SrCuAu4Ga2 [R-3m, #166] was studied in r2SCAN meta-GGA, where its bare intraband plasma frequency ħω_p equals 5.83 eV, its minimum Drude plasma frequency over polarization directions equals 2.83 eV, its lowest plasmon frequency equals 11.85 eV, its quasi-static Q_LSPR (−ε1/ε2) at 633 nm equals 0.56, its solar-weighted absorptance of an optically thick sample equals 30 % and its visible transmittance T_vis at a film thickness of 10 nm equals 27 %.
a-SiO2/(V,Ra)Ox/a-HfO2 (V:Ra = 75:25 in the interlayer) was studied in r2SCAN meta-GGA (remark: a learned potential made the glass), where its increase in stack thickness equals 3.69 Å and its energy difference ΔE per cation relative to the parent oxide crystal equals -0.844 eV.